Calculated properties

[r²SCAN+rVV10] AuZrTe2 in Amm2: conventional cell volume = 194.9 Å³, number of atoms in the cell = 8
[r²SCAN+rVV10] CsBaCl3 in Cmcm: conventional cell volume = 732.4 Å³, number of atoms in the cell = 20, volume per atom = 36.62 Å³
[MACE-MPA-0 (machine-learned potential)] RhPdZnGa in F-43m: conventional cell volume (Z = 4) = 226.8 Å³
[hybrid DFT (HSE06)] Mg2Zn3Se2Te3 in R3m: conventional cell volume (hexagonal axes) = 843.1 Å³, number of atoms in the cell = 30, volume per atom = 28.10 Å³
[DFT (r2SCAN)] PrMgZn4 in F-43m: conventional cell volume = 445.0 Å³, number of formula units Z = 4
[DFT (r2SCAN)] InIrO in P-1: conventional cell volume (Z = 24) = 1080 Å³
[hybrid DFT (HSE06)] Au2Ga2SSe3 in C2: conventional cell volume = 381.6 Å³, number of formula units Z = 2, volume per atom = 23.85 Å³
[mBEEF] LaTi2PdRh in Fmm2: conventional cell volume = 401.8 Å³, number of atoms in the cell = 20
[DFT-PBEsol] perite (PbBiO2Cl): conventional cell volume (20 atoms) = 382.7 Å³, volume per atom = 19.14 Å³
[DFT-PBEsol] zinc blende indium nitride: conventional cell volume (Z = 4) = 124.0 Å³
[r²SCAN+D3(BJ)-ATM] rhombohedral perovskite potassium niobate: conventional cell volume (hexagonal axes, 15 atoms) = 193.6 Å³, volume per atom = 12.91 Å³
[DFT-PBEsol] TiAu4 in I4/mmm: conventional cell volume (Z = 2) = 178.9 Å³
[RPBE] InGa in C2/m: conventional cell volume = 99.89 Å³, number of formula units Z = 2
[r²SCAN+rVV10] GaAl6Sb7 in I-4m2: conventional cell volume = 814.5 Å³, number of atoms in the cell = 28
[hybrid DFT (HSE06)] NaAg2AlF6 in Fm-3m: conventional cell volume (Z = 4) = 512.1 Å³
[r²SCAN+D4] AuBe5-type ZrNi5 in F-43m: conventional cell volume (Z = 4) = 291.6 Å³, volume per atom = 12.15 Å³